Crystal	Space group	Method	Result
La2MgIn9	P4/mmm, no. 123	r2SCAN meta-GGA	unscreened intraband plasma energy 4.76 eV; minimum unscreened plasma energy over polarizations 4.02 eV; lowest plasmon frequency 11.66 eV; plasmonic quality factor −ε1/ε2 at 633 nm 1.1; αs (opaque sample) 23 %; luminous transmittance of a 10 nm thick film 18 %
Sc6PSe2S3	C2/m, no. 12	r2SCAN meta-GGA	unscreened intraband plasma energy 3.42 eV; minimum unscreened plasma energy over polarizations 2.82 eV; lowest plasmon frequency 11.27 eV; plasmonic quality factor −ε1/ε2 at 633 nm 0.79; αs (opaque sample) 44 %; luminous transmittance of a 10 nm thick film 75 %
CaAg4In2Ga	R-3m	r2SCAN meta-GGA	unscreened intraband plasma energy 6.14 eV; minimum unscreened plasma energy over polarizations 5.51 eV; lowest plasmon frequency 10.55 eV; plasmonic quality factor −ε1/ε2 at 633 nm 0.78; αs (opaque sample) 25 %; luminous transmittance of a 10 nm thick film 20 %
Mg8InBi6	R-3, no. 148	r2SCAN+rVV10	unscreened intraband plasma energy 1.91 eV; minimum unscreened plasma energy over polarizations 1.47 eV; lowest plasmon frequency 12.80 eV; αs (opaque sample) 54 %; luminous transmittance of a 10 nm thick film 18 %; width of the photon-energy range with hyperbolic dispersion 0.00 eV
La5CoZn2	Pbam, no. 55	r2SCAN meta-GGA	unscreened intraband plasma energy 2.30 eV; minimum unscreened plasma energy over polarizations 1.76 eV; lowest plasmon frequency 11.22 eV; plasmonic quality factor −ε1/ε2 at 633 nm 0.21; αs (opaque sample) 39 %; luminous transmittance of a 10 nm thick film 21 %
Y6CuS5	C2/m, no. 12	r2SCAN meta-GGA	unscreened intraband plasma energy 2.56 eV; minimum unscreened plasma energy over polarizations 2.26 eV; lowest plasmon frequency 17.28 eV; plasmonic quality factor −ε1/ε2 at 633 nm 0.61; αs (opaque sample) 46 %; luminous transmittance of a 10 nm thick film 52 %
Y4ScS7	Cm, no. 8	r2SCAN meta-GGA	unscreened intraband plasma energy 2.08 eV; minimum unscreened plasma energy over polarizations 0.81 eV; lowest plasmon frequency 1.21 eV; threshold photon energy ħω_ib for interband absorption 0.93 eV; width of the transparent region above the plasmon frequency 0.00 eV; αs (opaque sample) 77 %
NbNi3Si2	C2/m	r2SCAN meta-GGA	unscreened intraband plasma energy 1.93 eV; minimum unscreened plasma energy over polarizations 1.70 eV; lowest plasmon frequency 20.16 eV; αs (opaque sample) 47 %; luminous transmittance of a 10 nm thick film 23 %; width of the photon-energy range with hyperbolic dispersion 0.00 eV
Ti2Ru	Cmcm, no. 63	r2SCAN meta-GGA	unscreened intraband plasma energy 3.99 eV; minimum unscreened plasma energy over polarizations 3.58 eV; lowest plasmon frequency 10.14 eV; αs (opaque sample) 42 %; luminous transmittance of a 10 nm thick film 14 %; width of the photon-energy range with hyperbolic dispersion 0.00 eV
MnCoRhGe	F-43m	r2SCAN meta-GGA	unscreened intraband plasma energy 5.04 eV; lowest plasmon frequency 18.96 eV; αs (opaque sample) 50 %; luminous transmittance of a 10 nm thick film 23 %; absorptive part ε2 of the interband dielectric function averaged from 800 to 2500 nm 8.5
Ti2NiCu3	Fddd	r2SCAN meta-GGA	unscreened intraband plasma energy 2.25 eV; minimum unscreened plasma energy over polarizations 1.69 eV; lowest plasmon frequency 14.27 eV; αs (opaque sample) 41 %; luminous transmittance of a 10 nm thick film 20 %; width of the photon-energy range with hyperbolic dispersion 0.00 eV
La6SiSb2Se3	C2/m	r2SCAN+rVV10	unscreened intraband plasma energy 3.34 eV; minimum unscreened plasma energy over polarizations 3.20 eV; lowest plasmon frequency 1.00 eV; width of the transparent region above the plasmon frequency 0.00 eV; αs (opaque sample) 66 %; luminous transmittance of a 10 nm thick film 49 %